## Sc2LaF3At6 in Cm
BEEF-vdW results
conventional cell volume: 765.7 Å³
number of formula units Z: 2

## BiMg5La6 in Cmmm
DFT-r2SCAN results
volume of the conventional unit cell (Z = 2): 759.8 Å³

## SmTe2 in P4/nmm
r2SCAN+rVV10 results
cell volume V: 180.0 Å³
number of atoms in the cell: 6
volume per atom: 30.00 Å³

## In2AlSe2S2 in C2/m
MACE-MPA-0 (machine-learned potential) results
unit cell volume (Z = 2): 320.0 Å³

## PbSn2Si in P2_1/m
DFT-r2SCAN results
unit-cell volume: 260.2 Å³
number of formula units Z: 2

## SrV2O10P2 in Fdd2
r2SCAN+U results
unit cell volume: 1380 Å³
number of formula units Z: 8

## K2MgTe4 in I-42d
r2SCAN+rVV10 results
cell volume: 1107 Å³
number of atoms in the cell: 28

## CoSc3Si3 in C2/m
DFT-r2SCAN results
unit cell volume (28 atoms): 465.4 Å³
volume per atom: 16.62 Å³

## CuKSi4O9 in C2/m
DFT-PBEsol results
unit cell volume (60 atoms): 972.6 Å³
volume per atom: 16.21 Å³

## Ca2Mg3Zn in R-3m
DFT-r2SCAN results
unit cell volume (hexagonal axes): 465.8 Å³
number of formula units Z: 3

## 1T-SnSe2
PET-MAD-S 1.6+D3(BJ) (machine-learned potential) results
unit cell volume (Z = 1): 78.28 Å³

## L12 Cu3Pd in Pm-3m
PET-MAD (a learned potential that was trained on r2SCAN), at its own relaxed structure and not DFT's results
cell volume (Z = 1): 49.44 Å³

## ScBiSb2Se3Te3 in Pm
PET-MAD-S 1.6+D3(BJ) (machine-learned potential) results
unit cell volume: 296.0 Å³
number of formula units Z: 1

## sulvanite Cu3NbS4 in P-43m
DFT (LDA) results
conventional cell volume: 153.0 Å³
number of atoms in the cell: 8
volume per atom: 19.13 Å³

## Ni3Ba2N2 in Cmce
DFT-r2SCAN results
unit cell volume: 539.0 Å³
number of formula units Z: 4

## ZnGeSb2 in P-4m2
rev-vdW-DF2 results
unit cell volume (Z = 1): 99.75 Å³
volume per atom: 24.94 Å³